CsCrO3F (Cc) | DFT-HSE06 | calculated electronic band gap: 4.44 eV
MgMn₂F₆ (P4₂/mnm, #136) | r2SCAN+U | density of states effective mass for electrons: 0.55 m_e | N_c at 300 K: 1e+19 cm^-3 | energy offset of the next same-spin conduction band: 1.18 eV | hole effective mass: 4.1 m_e | valence-band density-of-states effective mass: 13 m_e | hole effective density of states (Nv) at 300 K: 1.2e+21 cm^-3